DFT results

DFT-r2SCAN predicts that rhombohedral Np₂SbAs (R-3m, rhombohedral) has a volume of the conventional unit cell (hexagonal axes) of 349.8 Å³, a number of formula units Z of 3 and a volume per atom of 29.15 Å³.

DFT-r2SCAN gives orthorhombic LaNi₄Al (Cmmm, orthorhombic) a volume of the conventional unit cell of 175.7 Å³ and a number of atoms in the cell of 12.

SevenNet-l3i5 (machine-learned potential) gives cubic Cr₄CoRh (F-43m, cubic) a volume of the conventional unit cell (24 atoms) of 297.6 Å³.

DFT-r2SCAN gives cubic cesium lead chloride a volume of the conventional unit cell (Z = 1) of 182.8 Å³ and a volume per atom of 36.56 Å³.

DFT-r2SCAN predicts that cubic iron monosilicide (Pm-3m, cubic) has a volume of the conventional unit cell of 20.27 Å³, a number of atoms in the cell of 2 and a volume per atom of 10.13 Å³.

DFT-r2SCAN gives tetragonal DyRuAsO (P4/nmm, tetragonal) a volume of the conventional unit cell (8 atoms) of 132.4 Å³.

PET-OMat-S (machine-learned potential) predicts that rhombohedral YSc₂Al₂N₅ (R-3m, rhombohedral) has a volume of the conventional unit cell (hexagonal axes, 30 atoms) of 327.2 Å³ and a volume per atom of 10.91 Å³.

SCAN+rVV10 gives hexagonal TiAu₂ (P6/mmm, hexagonal) a volume of the conventional unit cell (Z = 1) of 48.87 Å³.